Computed values

r2SCAN+U run on VMg2O3 in I4/mmm finished: volume = 9.6 Å³/atom
r2SCAN run on Be2Sn2SbP3 in C2 finished: energy of formation = -0.19 eV/atom
r2SCAN+D4 run on Ga8P7As in R3m (remark: doubtful: it includes the strain energy of another functional's geometry) finished: energy of formation = -0.51 eV/atom
r2SCAN run on Ga2Co3Ti in P4/mmm finished: field gradient Vzz (Ti) = 2.53 ×10²¹ V/m², field gradient's asymmetry (Ti) = 0.00, quadrupole coupling size (Ti) = 15.1 MHz, highest NQR line (Ti) = 3.23 MHz, field gradient Vzz (Ga) = -2.20 ×10²¹ V/m², field gradient's asymmetry (Ga) = 0.00
r2SCAN+U run on Mn3Na3GeO8 in C2/m finished: nearest neighbours (Ge–O) = 1.88 Å, nearest neighbours (Mn–O) = 1.92 Å, nearest neighbours (Na–O) = 2.36 Å
r2SCAN run on Au4Cr in I4/m finished: volume = 17.1 Å³/atom
r2SCAN run on AlFe6Ta5 in Immm finished: largest spin moment within a sphere = 1.58 μB, best other order less best altermagnet = -61 meV per magnetic atom
r2SCAN run on AuMn3N in Pm-3m, (100) slab, outermost layer Mn2N, subsurface MnAu finished: work function = 3.72 eV
r2SCAN run on PtCa2As2 in C2/m finished: permittivity at 633 nm (ε1) = 7.1, permittivity at 633 nm (ε2) = 12
r2SCAN+rVV10 run on SnCrSe3 in P2_1/m finished: rms displacement along one axis at 298 K (Cr) = 0.088 Å, rms displacement along one axis at 298 K (Sn) = 0.108 Å, rms displacement along one axis at 298 K (Se) = 0.098 Å
r2SCAN run on SnSrSiO5 in C2/c finished: field gradient Vzz (Sr) = 12.3 ×10²¹ V/m², field gradient's asymmetry (Sr) = 0.74, quadrupole coupling size (Sr) = 90.7 MHz, highest NQR line (Sr) = 14.4 MHz, field gradient Vzz (Sn) = -20.7 ×10²¹ V/m², field gradient's asymmetry (Sn) = 0.28
r2SCAN run on Ba2F5 in Ibam finished: elastic constant (C44) = 26.6 GPa, elastic constant (C55) = 29.5 GPa, elastic constant (C66) = 26.0 GPa